Calculated properties

CaTiN2 (space group I41/amd, tetragonal) by HSE12s -> unit cell volume 184.2 Å³, number of atoms in the cell 16
Cr4Mn2CAs (space group P-3m1, trigonal) by HISS -> cell volume V 87.80 Å³, number of formula units Z 1
Al2InGa2P3As2 (space group Cm, monoclinic) by SevenNet-0 (machine-learned potential) -> volume of the unit cell (20 atoms) 456.4 Å³
SrBi2O4 (space group C2/m, monoclinic) by r²SCAN+D3(BJ) -> unit cell volume 502.3 Å³, number of atoms in the cell 28
ZrV3C4 (space group Pm-3m, cubic) by DFT (LDA) -> unit-cell volume (8 atoms) 76.62 Å³
MgAg2SnSe3Te (space group Cm, monoclinic) by DFT (r2SCAN) -> cell volume (Z = 2) 461.8 Å³
ZrNbVN3 (space group P6322, hexagonal) by DFT (LDA) -> unit cell volume 124.2 Å³, number of formula units Z 2
Al2PAs (space group P3m1, trigonal) by MACE-MPA-0 (machine-learned potential) -> unit cell volume 176.8 Å³, number of atoms in the cell 8, volume per atom 22.10 Å³
Mn6Sn2B (space group P-3m1, trigonal) by DFT (r2SCAN) -> conventional cell volume 135.3 Å³, number of formula units Z 1, volume per atom 15.03 Å³
Cs2RbAu3 (space group P-3m1, trigonal) by DFT (r2SCAN) -> unit cell volume 275.9 Å³, number of formula units Z 1
ZnInGaTe2Se2 (space group C2, monoclinic) by PBE0 -> unit cell volume (Z = 2) 410.3 Å³
Ba5BiSbO2 (space group Cm, monoclinic) by MACE-MPA-0 (machine-learned potential) -> unit cell volume 642.7 Å³, number of formula units Z 2, volume per atom 35.71 Å³
Mg3Zn3S2Te4 (space group Cm, monoclinic) by DFT-PBEsol -> conventional cell volume 646.9 Å³, number of atoms in the cell 24, volume per atom 26.96 Å³
Mg2V3O8 (space group C2/m, monoclinic) by DFT-PBEsol -> conventional cell volume 264.3 Å³, number of formula units Z 2
TaNb3 (space group Pm-3n, cubic) by MACE-MPA-0 (machine-learned potential) -> conventional cell volume 149.4 Å³, number of formula units Z 2, volume per atom 18.67 Å³
Hf3Co2RuB3 (space group Amm2, orthorhombic) by DFT-PBEsol -> cell volume 213.9 Å³, number of formula units Z 2